[r²SCAN] AgCu2GeS4 in No. 121: colour CIELAB (L*) = 51, colour CIELAB (a*) = -10, colour CIELAB (b*) = -3, colour CIELAB (C*) = 11
[r²SCAN] SrIn5 in No. 191: colour CIELAB (L*) = 93, colour CIELAB (a*) = 0.00, colour CIELAB (b*) = 2, colour CIELAB (C*) = 2
[r²SCAN] Pd2AgAu in No. 123: colour CIELAB (L*) = 79, colour CIELAB (a*) = 0.00, colour CIELAB (b*) = 3, colour CIELAB (C*) = 3
[r²SCAN] tungsten diarsenide in No. 36: colour CIELAB (L*) = 74, colour CIELAB (a*) = 3, colour CIELAB (b*) = 0.00, colour CIELAB (C*) = 3
[r2SCAN+rVV10] SnSbTe4 in C2/m: colour CIELAB (L*) = 84, colour CIELAB (a*) = 0.00, colour CIELAB (b*) = -1, colour CIELAB (C*) = 1
[r²SCAN] BaSr2LaPd in No. 123: colour CIELAB (L*) = 79, colour CIELAB (a*) = -1, colour CIELAB (b*) = 4, colour CIELAB (C*) = 5
[r²SCAN] La5CoSi2 in Pbam: colour CIELAB (L*) = 77, colour CIELAB (a*) = -1, colour CIELAB (b*) = -1, colour CIELAB (C*) = 1
[r²SCAN] La3IrSn3Ge2 in No. 189: colour CIELAB (L*) = 77, colour CIELAB (a*) = -2, colour CIELAB (b*) = 0.00, colour CIELAB (C*) = 2
[r²SCAN] V2Co3Ga2 in No. 166: colour CIELAB (L*) = 80, colour CIELAB (a*) = -1, colour CIELAB (b*) = -4, colour CIELAB (C*) = 4
[r²SCAN] Cu6AlGe in No. 25: colour CIELAB (L*) = 75, colour CIELAB (a*) = 12, colour CIELAB (b*) = -10, colour CIELAB (C*) = 15
[r²SCAN] Pt3Ga7 in No. 229: colour CIELAB (L*) = 79, colour CIELAB (a*) = -2, colour CIELAB (b*) = 5, colour CIELAB (C*) = 5
[r²SCAN] SrMg2In2 in I4/mmm: colour CIELAB (L*) = 82, colour CIELAB (a*) = 1, colour CIELAB (b*) = 14, colour CIELAB (C*) = 14